Compound & Symmetry & Functional & Bulk modulus K calculated within the RPA [GPa] \\
\hline
cubic Cu$_2$ZrSn & Fm$\bar{3}$m, cubic & the RPA on the bulk modulus (on r2SCAN's orbitals) & 129.7 \\
Mg2Rh5AlB2 & P4/mbm & the RPA on the bulk modulus (on r2SCAN's orbitals) & 192 \\